{"formula": "Ag3 Al2 In1 Se6", "sg": "#122", "xc": "HSE", "conventional cell volume (Z = 4) [Å³]": 1242, "volume per atom [Å³]": 25.87}
{"formula": "CsTl2MnBr8", "sg": "P2/m", "xc": "r2SCAN+U+rVV10", "unit cell volume (Z = 1) [Å³]": 377.3}
{"formula": "ZrGeO4", "sg": "P4/nbm", "xc": "PET-OMAD-S (machine-learned potential)", "unit cell volume (12 atoms) [Å³]": 123.1}
{"formula": "Ba2SnF6", "sg": "Immm", "xc": "MS0", "volume of the conventional unit cell (Z = 2) [Å³]": 335.4}
{"formula": "RbNaYF5", "sg": "C2/c", "xc": "r²SCAN", "unit cell volume [Å³]": 625.3, "number of atoms in the cell": 32}
{"formula": "As2 Sr1 Zn2", "sg": "#164", "xc": "DFT-LDA", "cell volume V [Å³]": 105.2, "number of formula units Z": 1, "volume per atom [Å³]": 21.05}
{"formula": "Ga1 Ta3", "sg": "#223", "xc": "PET-OMAD-S (machine-learned potential)", "unit cell volume (Z = 2) [Å³]": 134.7, "volume per atom [Å³]": 16.83}
{"formula": "Ge2 N2 O1", "sg": "#36", "xc": "vdW-DF-C09", "unit cell volume [Å³]": 271.9, "number of atoms in the cell": 20}
{"formula": "S1 Se1 W1", "sg": "#164", "xc": "rev-vdW-DF2", "cell volume (12 atoms) [Å³]": 231.0, "volume per atom [Å³]": 19.25}
{"formula": "Ba3 In2 O6", "sg": "#139", "xc": "GGA-PBEsol", "unit cell volume [Å³]": 375.3, "number of atoms in the cell": 22}
{"formula": "Be1 S1 Te1 Zn1", "sg": "#8", "xc": "MACE-MPA-0 (machine-learned potential)", "conventional cell volume [Å³]": 338.2, "number of formula units Z": 4}
{"formula": "Sc6Zn2HgAl3", "sg": "Cmmm", "xc": "TM", "remark": "doubtful: the cell isn't fully relaxed", "unit cell volume [Å³]": 458.5, "number of formula units Z": 2, "volume per atom [Å³]": 19.10}
{"formula": "YBa2Cu3O7", "sg": "Pmmm", "xc": "PET-MAD-S 1.6 (machine-learned potential)", "conventional cell volume (Z = 1) [Å³]": 172.1}
{"formula": "TbRh2CuB2", "sg": "Cmmm", "xc": "r²SCAN", "volume of the conventional unit cell (12 atoms) [Å³]": 152.9}
{"formula": "C1 K1 N1 S1", "sg": "#57", "xc": "GGA-PBEsol", "cell volume (Z = 4) [Å³]": 328.0, "volume per atom [Å³]": 20.50}
{"formula": "SrPt3As", "sg": "P4mm", "xc": "r²SCAN", "cell volume [Å³]": 97.00, "number of formula units Z": 1, "volume per atom [Å³]": 19.40}
{"formula": "Hg1 S2 Se1 Zn2", "sg": "#44", "xc": "GGA-PBEsol", "volume of the unit cell [Å³]": 266.4, "number of atoms in the cell": 12, "volume per atom [Å³]": 22.20}
{"formula": "C34H28N4", "sg": "#12", "xc": "BEEF-vdW", "conventional cell volume (Z = 2) [Å³]": 1423, "volume per atom [Å³]": 10.78}
{"formula": "La2 Mn2 O3 Te2", "sg": "#71", "xc": "HSE", "unit cell volume [Å³]": 362.4, "number of formula units Z": 2}
{"formula": "SbO2", "sg": "Pna21", "xc": "rVV10", "cell volume (24 atoms) [Å³]": 328.1}
{"formula": "As1 Ga1 In1 N1", "sg": "#156", "xc": "PET-OMat-S (machine-learned potential)", "volume of the unit cell [Å³]": 78.03, "number of formula units Z": 1}
{"formula": "Cd4 S6 Si1", "sg": "#9", "xc": "r2SCAN+rVV10", "unit cell volume [Å³]": 1006, "number of atoms in the cell": 44, "volume per atom [Å³]": 22.87}
{"formula": "Ca6Pt2Au", "sg": "Immm", "xc": "r²SCAN", "volume of the conventional unit cell (Z = 2) [Å³]": 518.6}
{"formula": "Cu2 Ge2 Np1", "sg": "#139", "xc": "MACE-MPA-0 (machine-learned potential)", "cell volume [Å³]": 173.1, "number of formula units Z": 2, "volume per atom [Å³]": 17.31}